Calculated properties

Crystal; Functional; Remark; Result
72SnO2-18WO3-10SiO2 glass (mol%); r2SCAN+rVV10; "a learned potential made the glass; this method failed its lab check; its conductivities tend to be low"; "thermal conductivity at 100 K from Allen-Feldman theory 0.362 W/(m K); thermal conductivity at 150 K from Allen-Feldman theory 0.474 W/(m K); thermal conductivity at 200 K from Allen-Feldman theory 0.549 W/(m K); thermal conductivity at 250 K from Allen-Feldman theory 0.602 W/(m K); thermal conductivity at 400 K from Allen-Feldman theory 0.687 W/(m K); thermal conductivity at 500 K from Allen-Feldman theory 0.714 W/(m K)"
74ZnO-26MgO glass (mol%); r2SCAN+rVV10; "a learned potential made the glass; this method failed its lab check; its conductivities tend to be low"; "thermal conductivity at 100 K from Allen-Feldman theory 0.463 W/(m K); thermal conductivity at 150 K from Allen-Feldman theory 0.603 W/(m K); thermal conductivity at 200 K from Allen-Feldman theory 0.700 W/(m K); thermal conductivity at 250 K from Allen-Feldman theory 0.765 W/(m K); thermal conductivity at 400 K from Allen-Feldman theory 0.864 W/(m K); thermal conductivity at 500 K from Allen-Feldman theory 0.893 W/(m K)"
Al0.6Hf0.28Si0.12O0.78N0.613 glass; r2SCAN+rVV10; "a learned potential made the glass; this method failed its lab check; its conductivities tend to be low"; "thermal conductivity at 100 K from Allen-Feldman theory 0.360 W/(m K); thermal conductivity at 150 K from Allen-Feldman theory 0.562 W/(m K); thermal conductivity at 200 K from Allen-Feldman theory 0.724 W/(m K); thermal conductivity at 250 K from Allen-Feldman theory 0.845 W/(m K); thermal conductivity at 400 K from Allen-Feldman theory 1.05 W/(m K); thermal conductivity at 500 K from Allen-Feldman theory 1.12 W/(m K)"
Ge23Ga17Se60 glass; r2SCAN+rVV10; "a learned potential made the glass; this method failed its lab check; its conductivities tend to be low"; "thermal conductivity at 100 K from Allen-Feldman theory 0.172 W/(m K); thermal conductivity at 150 K from Allen-Feldman theory 0.187 W/(m K); thermal conductivity at 200 K from Allen-Feldman theory 0.194 W/(m K); thermal conductivity at 250 K from Allen-Feldman theory 0.197 W/(m K); thermal conductivity at 400 K from Allen-Feldman theory 0.201 W/(m K); thermal conductivity at 500 K from Allen-Feldman theory 0.202 W/(m K)"
Ge21P9Se70 glass; r2SCAN+rVV10; "a learned potential made the glass; this method failed its lab check; its conductivities tend to be low"; "thermal conductivity at 100 K from Allen-Feldman theory 0.125 W/(m K); thermal conductivity at 150 K from Allen-Feldman theory 0.133 W/(m K); thermal conductivity at 200 K from Allen-Feldman theory 0.137 W/(m K); thermal conductivity at 250 K from Allen-Feldman theory 0.139 W/(m K); thermal conductivity at 400 K from Allen-Feldman theory 0.142 W/(m K); thermal conductivity at 500 K from Allen-Feldman theory 0.143 W/(m K)"
Si55H37N8 glass (mass density 2.264 g cm⁻³); r2SCAN+rVV10; "a learned potential made the glass; this method failed its lab check; its conductivities tend to be low"; "thermal conductivity at 100 K from Allen-Feldman theory 0.349 W/(m K); thermal conductivity at 150 K from Allen-Feldman theory 0.454 W/(m K); thermal conductivity at 200 K from Allen-Feldman theory 0.522 W/(m K); thermal conductivity at 250 K from Allen-Feldman theory 0.567 W/(m K); thermal conductivity at 400 K from Allen-Feldman theory 0.638 W/(m K); thermal conductivity at 500 K from Allen-Feldman theory 0.659 W/(m K)"
61In2O3-39Al2O3 glass (mol%); r2SCAN+rVV10; "a learned potential made the glass; this method failed its lab check; its conductivities tend to be low"; "thermal conductivity at 100 K from Allen-Feldman theory 0.409 W/(m K); thermal conductivity at 150 K from Allen-Feldman theory 0.558 W/(m K); thermal conductivity at 200 K from Allen-Feldman theory 0.664 W/(m K); thermal conductivity at 250 K from Allen-Feldman theory 0.740 W/(m K); thermal conductivity at 400 K from Allen-Feldman theory 0.862 W/(m K); thermal conductivity at 500 K from Allen-Feldman theory 0.899 W/(m K)"
Sb31Ge11S33Se25 glass; r2SCAN+rVV10; "a learned potential made the glass; this method failed its lab check; its conductivities tend to be low"; thermal conductivity at 600 K from Allen-Feldman theory 0.168 W/(m K)
amorphous Ge38Sb19Se43; r2SCAN+rVV10; "a learned potential made the glass; this method failed its lab check; its conductivities tend to be low"; "thermal conductivity at 100 K from Allen-Feldman theory 0.157 W/(m K); thermal conductivity at 150 K from Allen-Feldman theory 0.167 W/(m K); thermal conductivity at 200 K from Allen-Feldman theory 0.171 W/(m K); thermal conductivity at 250 K from Allen-Feldman theory 0.172 W/(m K); thermal conductivity at 400 K from Allen-Feldman theory 0.175 W/(m K); thermal conductivity at 500 K from Allen-Feldman theory 0.175 W/(m K)"
39.9La2O3-60.1TiO2 glass (mol%); r2SCAN+rVV10; "a learned potential made the glass; this method failed its lab check; its conductivities tend to be low"; thermal conductivity at 600 K from Allen-Feldman theory 0.882 W/(m K)
78.8SiO2-16.4Y2O3-4.8Al2O3 glass (mol%); r2SCAN+rVV10; "a learned potential made the glass; this method failed its lab check; its conductivities tend to be low"; "thermal conductivity at 100 K from Allen-Feldman theory 0.397 W/(m K); thermal conductivity at 150 K from Allen-Feldman theory 0.535 W/(m K); thermal conductivity at 200 K from Allen-Feldman theory 0.630 W/(m K); thermal conductivity at 250 K from Allen-Feldman theory 0.698 W/(m K); thermal conductivity at 400 K from Allen-Feldman theory 0.819 W/(m K); thermal conductivity at 500 K from Allen-Feldman theory 0.864 W/(m K)"
Ge26Te40Se34 glass; r2SCAN+rVV10; "a learned potential made the glass; this method failed its lab check; its conductivities tend to be low"; thermal conductivity at 600 K from Allen-Feldman theory 0.125 W/(m K)
Ga26Ge20Se54 glass; r2SCAN+rVV10; "a learned potential made the glass; this method failed its lab check; its conductivities tend to be low"; thermal conductivity at 600 K from Allen-Feldman theory 0.232 W/(m K)
60.1SiO2-16.8La2O3-13.3Nb2O5-9.8Al2O3 glass (mol%); r2SCAN+rVV10; "a learned potential made the glass; this method failed its lab check; its conductivities tend to be low"; thermal conductivity at 600 K from Allen-Feldman theory 0.810 W/(m K)
amorphous Ge31Te69; r2SCAN+rVV10; "a learned potential made the glass; this method failed its lab check; its conductivities tend to be low"; thermal conductivity at 600 K from Allen-Feldman theory 0.127 W/(m K)
Sb28Si27Se35Te10 glass; r2SCAN+rVV10; "a learned potential made the glass; this method failed its lab check; its conductivities tend to be low"; thermal conductivity at 600 K from Allen-Feldman theory 0.140 W/(m K)